DFT results

1. Sc2Ir5ZnB2 (space group P4/mbm): DFT-r2SCAN absorption of a small sphere in water (400 to 700 nm) 11 μm²/μm³, absorption of a small sphere in water (700 to 1350 nm) 4.4 μm²/μm³
2. Hf3CoAl3Ge2 (space group P-62m): DFT-r2SCAN absorption of a small sphere in water (400 to 700 nm) 10 μm²/μm³, absorption of a small sphere in water (700 to 1350 nm) 4.0 μm²/μm³
3. La8GeSe3S4 (space group R-3m): r²SCAN+rVV10 absorption of a small sphere in water (400 to 700 nm) 24 μm²/μm³, absorption of a small sphere in water (700 to 1350 nm) 21 μm²/μm³
4. TiNbVSn (space group F-43m): DFT-r2SCAN absorption of a small sphere in water (400 to 700 nm) 7.6 μm²/μm³, absorption of a small sphere in water (700 to 1350 nm) 3.8 μm²/μm³